| Crystal | Space group | Case | Theory | Remark | E_vac − E_VBM [eV] |
|---|---|---|---|---|---|
| tetragonal calcium molybdate(101) slab | I41/amd | outermost layer O, subsurface Mo, O and 2 O, from the bulk band edges | DFT-HSE06 | - | 10.4 |
| monoclinic Mg3TeSe2(33-1) slab | Cc | outermost layer Mg2TeSe2, subsurface Mg, from the bulk band edges | DFT-HSE06 | - | 6.5 |
| Gd2S3-type yttrium oxide(102) slab | - | outermost layer Y, subsurface O, O, Y and 2 O, from the bulk band edges | DFT-r2SCAN | - | 4.8 |
| monoclinic Ga6Te3SeS2 | Cm | two-dimensional crystal, thickness of 2 layers | r2SCAN+rVV10+SOC | doubtful | 5.2 |